First-principles data

According to r²SCAN + SOC, electrons in AgNbO3 (Cmcm) has a highest power factor over relaxation time (with a coefficient of at least 100 microvolt per K, 300 K) of 21 ×10¹⁰ W/(m K² s).
At the r²SCAN + SOC level, hole transport in Rb2ZnH4 (Pnma, no. 62) shows a highest power factor over relaxation time (300 K) of 10 ×10¹⁰ W/(m K² s), a highest power factor over relaxation time (600 K) of 14 ×10¹⁰ W/(m K² s) and a highest power factor over relaxation time (900 K) of 15 ×10¹⁰ W/(m K² s).
At the r²SCAN + SOC level, hole transport in PbP7 (P21/c, no. 14) (remark: The undoped crystal's own electrons and holes change the coefficient by 10 μV/K or more up to 10¹⁸ per cm³ at 900 K, and the second set's often at heavier doping and lower temperature too. Those values hang on the gap, and on giving electrons and holes the same relaxation time. r2SCAN usually makes a gap too narrow. HSE06 gives these bands a gap of 1.21 eV) shows a highest power factor over relaxation time (300 K) of 7.4 ×10¹⁰ W/(m K² s), a highest power factor over relaxation time (600 K) of 20 ×10¹⁰ W/(m K² s) and a highest power factor over relaxation time (900 K) of 29 ×10¹⁰ W/(m K² s).
At the r²SCAN + SOC level, electrons in the conduction band of OsPS (P21/c, no. 14) (remark: The undoped crystal's own electrons and holes change the coefficient by 10 μV/K or more up to 10¹⁹ per cm³ at 900 K, and the second set's often at heavier doping and lower temperature too. Those values hang on the gap, and on giving electrons and holes the same relaxation time. r2SCAN usually makes a gap too narrow. HSE06 gives these bands a gap of 1.56 eV) shows a highest power factor over relaxation time (300 K) of 9.1 ×10¹⁰ W/(m K² s), a highest power factor over relaxation time (600 K) of 27 ×10¹⁰ W/(m K² s) and a highest power factor over relaxation time (900 K) of 42 ×10¹⁰ W/(m K² s).